DFT results

Q: What does r2SCAN give for a neutral O vacancy in GaNb3O9 in Pmc21?
A: The net moment change per monovacancy (ΔM_vac) is 0.05 Bohr magnetons.